Computed values

Task: estimate the r²SCAN+rVV10 result for TiH<sub>2</sub>Se<sub>2</sub> (space group C2/m).
Answer: unit cell volume 191.4 Å³ and number of atoms in the cell 10

Task: estimate the r²SCAN+U result for K2UI4Br2 (space group C2/m).
Answer: unit cell volume 774.0 Å³, number of atoms in the cell 18 and volume per atom 43.00 Å³

Q: What does r²SCAN+U+rVV10 give for KMnCl<sub>4</sub> (potassium manganese chloride) (space group P-1)?
A: The unit cell volume is 461.5 Å³, the number of formula units Z is 3 and the volume per atom is 25.64 Å³.

Task: estimate the DFT-r2SCAN result for CaAg<sub>3</sub>Ga<sub>2</sub> intermetallic (space group Cmmm).
Answer: unit cell volume 233.5 Å³ and number of atoms in the cell 12

Task: estimate the DFT-r2SCAN result for CaNi<sub>2</sub>Si<sub>2</sub> (calcium nickel silicide) (space group I4/mmm).
Answer: unit cell volume (10 atoms) 151.4 Å³ and volume per atom 15.14 Å³

Q: What does DFT-HSE06 give for Mg<sub>4</sub>Nb<sub>2</sub>O<sub>9</sub> (magnesium niobium oxide) (space group P-3c1)?
A: The unit cell volume is 321.6 Å³ and the number of atoms in the cell is 30.

Task: estimate the DFT-r2SCAN result for Ca<sub>3</sub>NTe (space group Pm-3m).
Answer: unit cell volume (Z = 1) 113.9 Å³

Q: What does BEEF-vdW give for ordered AlSb<sub>0.5</sub>As<sub>0.5</sub> (space group P-6m2)?
A: The unit cell volume is 255.9 Å³, the number of atoms in the cell is 12 and the volume per atom is 21.33 Å³.

Q: What does MACE-MPA-0 (machine-learned potential) give for PbLi<sub>2</sub>GeTe<sub>2</sub>SSe (space group Cm)?
A: The unit cell volume is 440.9 Å³ and the number of atoms in the cell is 16.

Q: What does rigid-ion Morse (force field) give for Ni2CrAl3O8 (space group R-3m)?
A: The unit cell volume (hexagonal axes) is 405.2 Å³, the number of atoms in the cell is 42 and the volume per atom is 9.648 Å³.

Q: What does DFT (LDA) give for Ag<sub>2</sub>AsS<sub>3</sub> (space group Imm2)?
A: The unit cell volume is 252.0 Å³ and the number of formula units Z is 2.

Q: What does HSE06+D3 give for wurtzite LiCl?
A: The unit cell volume is 77.16 Å³, the number of atoms in the cell is 4 and the volume per atom is 19.29 Å³.

Q: What does SevenNet-l3i5 (machine-learned potential) give for K<sub>2</sub>HgSnSe<sub>4</sub> (potassium mercury tin selenide) (space group I-42m)?
A: The unit cell volume is 485.8 Å³, the number of formula units Z is 2 and the volume per atom is 30.36 Å³.

Q: What does DFT-r2SCAN give for YAuInAl<sub>4</sub> intermetallic (space group P4/mmm)?
A: The unit cell volume is 139.0 Å³, the number of atoms in the cell is 7 and the volume per atom is 19.86 Å³.

Q: What does RPBE give for BiCuOSe (space group P4/nmm)?
A: The unit cell volume is 147.1 Å³ and the number of formula units Z is 2.

Task: estimate the DFT-PBEsol result for Al<sub>4</sub>Cu<sub>4</sub>TeSe<sub>3</sub>S<sub>4</sub> (space group P1).
Answer: unit cell volume 324.0 Å³ and number of atoms in the cell 16

Q: What does DFT-PBE give for TiMoC2 (space group R-3m)?
A: The unit cell volume (hexagonal axes, Z = 3) is 122.5 Å³.

Task: estimate the r²SCANh result for Ag<sub>8</sub>RhV<sub>7</sub>F<sub>48</sub> (silver rhodium vanadium fluoride) (space group R-3).
Answer: unit cell volume (hexagonal axes) 2711 Å³ and number of atoms in the cell 192

Q: What does DFT-PBEsol give for C15 LaPt<sub>2</sub> (space group Fd-3m)?
A: The unit cell volume is 464.3 Å³, the number of formula units Z is 8 and the volume per atom is 19.35 Å³.

Q: What does rigid-ion Morse (force field) give for ordered Ge<sub>0.5</sub>Si<sub>0.5</sub>O<sub>2</sub> (space group Pmn2<sub>1</sub>)?
A: The unit cell volume is 106.4 Å³ and the number of atoms in the cell is 12.

Task: estimate the DFT-PBE result for VOs3 (space group P63/mmc).
Answer: unit cell volume (Z = 2) 112.5 Å³ and volume per atom 14.06 Å³

Task: estimate the MACE-MPA-0 (machine-learned potential) result for TaNb<sub>2</sub>N<sub>3</sub> (tantalum niobium nitride) (space group Immm).
Answer: unit cell volume 134.3 Å³ and number of formula units Z 2

Q: What does DFT-r2SCAN give for Ac<sub>4</sub>RhIr<sub>2</sub> intermetallic (space group C2/m)?
A: The unit cell volume (14 atoms) is 443.2 Å³.

Q: What does DFT-r2SCAN give for EuPd3S4 (space group Pm-3n)?
A: The unit cell volume (Z = 2) is 301.9 Å³ and the volume per atom is 18.87 Å³.